* Ag2CdO4 (space group I41/amd): r2SCAN + spin-orbit coupling (remark: The undoped crystal's own electrons and holes change the coefficient by 10 μV/K or more up to 10¹⁸ per cm³ at 600 K and up to 10²⁰ at 900 K, and the second set's often at heavier doping and lower temperature too. Those values, of which some even have their sign reversed, hang on the gap, and on giving electrons and holes the same relaxation time. r2SCAN usually makes a gap too narrow. HSE06 gives these bands a gap of 1.99 eV) thermopower of the undoped material at 600 K assuming DOS-proportional scattering -607 uV/K, thermopower of the undoped material at 900 K assuming DOS-proportional scattering -427 uV/K
* LuTa0.5Nb0.5O4 (space group C2/c), randomly mixed alloy: DFT-HSE06 calculated band gap including spin-orbit coupling 5.25 eV, calculated minimum direct band gap 5.45 eV, calculated bowing constant of the band gap 0.89 eV